Computed values

r2SCAN+U gives Rb3Pu2Br8 (C2/m, monoclinic) a N_6d(E_F) of Pu in states/(eV·Pu atom) of 0.067, a N_5f(E_F) of Pu in states/(eV·Pu atom) of 4.60 and a N_4p(E_F) of Br in states/(eV·Br atom) of 0.039. r2SCAN + SOC gives Li2BaSiSe4 (I-42m) a valence-band spin splitting of 0.00 meV, a spin-splitting coefficient α_VB of 0.12 eV Å and a spin-orbit-induced spin splitting in the conduction band of 0.00 meV. r²SCAN gives La2AgAu3 (Imm2) a real relative permittivity (n² − k²) at 633 nm of -3.5 and an imaginary part of the dielectric function at 633 nm of 13. r2SCAN+D3(BJ) gives WSSe (P-3m1) (-1.6% biaxial strain in the (0001) plane) a lattice strain perpendicular to the (0001) planes of 0.645 %.